Computed values

Crystal	Symmetry	System	Functional	Remark	Result
monoclinic Ba6Sc2Ga4O15	P2/c	-	DFT (r2SCAN)	-	formation energy -2.88 eV per atom
Mn13Fe3	P4/mmm	-	DFT (r2SCAN)	-	largest atomic moment 3.84 μB; magnetisation 1.14 T; size of the spin polarisation at Fermi level 78 %
tetragonal ordered Hf0.5Ti2.5WZn2	I4/mmm	-	DFT-LDA	-	density of states within about 0.4 eV of the Fermi level 0.875 states/eV per atom
tetragonal Zr2Pd9Ga	P4/mmm	-	DFT (r2SCAN)	-	states at the Fermi level 0.20 per eV per atom
tetragonal Sn3CGe2	I-4m2	-	DFT (PBEsol)	-	lowest optical phonon at the zone centre (negative if imaginary) 43.81 cm⁻¹
Ba4Bi2O	I4mm	F on O's site	hybrid DFT (HSE06)	-	transition level above valence band (+1/0) 1.07 eV; transition level below conduction band (+1/0) 0.00 eV
triclinic Sc3CuO6	P-1	under biaxial strain of +3% in the (010) plane	DFT (PBEsol)	doubtful	mean electronic relative permittivity 7.142; long-wavelength refractive index (mean over directions) 2.672
hexagonal CaAuIn	P-62m	-	DFT (r2SCAN)	-	bulk modulus 63 GPa